Computed values

r2SCAN+SOC gives tetragonal Pb2Mg2Ba in P4/nmm, no. 129 (remark: The undoped crystal's own electrons and holes change the coefficient by 10 μV/K or more up to 10²¹ per cm³ at 300 K, up to 10²¹ at 600 K and up to 10²¹ at 900 K, and the second set's often at heavier doping and lower temperature too. Those values, of which some even have their sign reversed, hang on the overlap, and on giving electrons and holes the same relaxation time. r2SCAN can close a real gap. HSE06 gives these bands no gap) an undoped a-axis Seebeck coefficient at 600 K of -38 μV/K, an undoped a-axis Seebeck coefficient at 900 K of -45 μV/K, an undoped thermopower at 300 K with ∇T along c of 50 μV/K, an undoped thermopower at 600 K with ∇T along c of 75 μV/K and an undoped thermopower at 900 K with ∇T along c of 92 μV/K. r²SCAN predicts that monoclinic GeTa2O6 in Cc, no. 9 has a u_rms(O) along a at 298 K of 0.080 angstrom, a b-axis RMS displacement of O at 298 K of 0.084 angstrom and a u_rms of O along c at 298 K of 0.079 angstrom. r2SCAN with HSE06 band edges gives V on Cd's site in Cd2(SO4)(OH)2 in C2/c (in the growth that favours it most) a defect formation energy ΔH_D,q (q = +3, E_F = E_V) of -2.64 eV, a defect formation energy ΔH_D,q (q = +2, E_F = E_V) of -2.65 eV, a defect formation energy ΔH_D,q (q = +1, E_F = E_V) of -1.41 eV and a defect formation energy ΔH_D,q (q = 0, E_F = E_V) of 2.01 eV. MS0 predicts that the point defect Au_Sc in CrB-type ScSi in Cmcm, no. 63 (1 in every 14 substituted) has an electronic DOS in a window of about ±0.4 eV centered on the Fermi energy of 0.462 states/eV per atom. r²SCAN predicts that monoclinic Mn4Sc2Si3C3 in C2/c, no. 15 has a Drude plasma energy ħΩ_p of 1.88 eV, a root-mean-square Fermi velocity of 2.27 ×10⁵ m/s, a product of resistivity and mean free path of 34.8 ×10⁻¹⁶ Ω m², a plasma frequency along the direction where it is lowest of 1.72 eV, an ω_p,max of 2.01 eV and a ρλ product along the best axis of 30.5 ×10⁻¹⁶ Ω m². r2SCAN with HSE06 band edges gives the point defect W_Ta in monoclinic TaSr2N3 in C2/c, no. 15 (growth conditions most conducive to defect formation) a defect formation energy ΔH_D,q (q = +1, E_F = E_V) of -1.96 eV and a defect formation energy ΔH_D,q (q = -1, E_F = E_V) of 3.87 eV. r2SCAN with HSE06 band edges gives the point defect Si_B in rhombohedral MgBa2B6O12 in R-3, no. 148 a no-phonon line energy for hole trapping by the defect in charge state -1 of 4.02 eV, a relaxation energy E_rel (hole capture, initial charge -1) of 1.91 eV, an average phonon energy for hole capture in charge state -1 of 77 meV, a lower limit on the Huang–Rhys factor for hole capture by a center of charge -1 of 24.8, a classical barrier for nonradiative hole capture in charge state -1 of 0.58 eV and a luminescence peak if a centre of charge -1 captures a hole radiatively of 2.11 eV. r2SCAN with HSE06 band edges predicts that the point defect v_Sr in monoclinic Cu2Sr4O7 in P21/c, no. 14 (Wyckoff position 4e at (0.29, 0.73, 0.44)) (remark: further charges may be stable) has a (2+/0) thermodynamic transition level above the valence band edge of 0.35 eV, a (2+/0) thermodynamic transition level below the conduction band edge of 1.82 eV, a (0/2−) thermodynamic transition level above the valence band edge of 1.08 eV and a (0/2−) thermodynamic transition level below the conduction band edge of 1.09 eV.